## Mg2C [Fm-3m], Er on Mg's site
r²SCAN with HSE06 band edges results
remark: 4f levels left out
(+1/0) level relative to the valence band maximum: 1.38 eV
(+1/0) level's depth below the conduction band minimum: 0.02 eV

## TlAgTe [Pnma], substitutional Pb on the Tl site (PbTl)
HSE06 results
(+1/0) level relative to the valence band maximum: 1.08 eV
(+1/0) level's depth below the conduction band minimum: 0.00 eV

## ordered Mg0.5Hg0.5Te [I-42d], substitutional La on the Hg site (LaHg)
DD-RSH-CAM results
remark: further charges may be stable
(+1/-1) level relative to the valence band maximum: 1.94 eV
(+1/-1) level's depth below the conduction band minimum: 0.08 eV

## MgCd2Se2S [Cmc21], Cr on Mg's site
r²SCAN+rVV10 with HSE06 band edges results
(+2/+1) level relative to the valence band maximum: 0.29 eV
(+2/+1) level's depth below the conduction band minimum: 2.18 eV
(+1/0) level relative to the valence band maximum: 1.20 eV
(+1/0) level's depth below the conduction band minimum: 1.26 eV
(0/-1) level relative to the valence band maximum: 2.42 eV
(0/-1) level's depth below the conduction band minimum: 0.05 eV